DFT results

| compound | space group | system | method | antimony isomer shift referenced to InSb [mm/s] | nuclear quadrupole coupling constant of antimony [mm/s] | principal component of the electric field gradient at the antimony site [×10²¹ V/m²] | asymmetry parameter of the electric field gradient at Sb |
|---|---|---|---|---|---|---|---|
| Ba8Au2Sb | Cm | 121Sb Mössbauer spectrum | r2SCAN | 1.05 | -2.27 | 5.19 | 0.04 |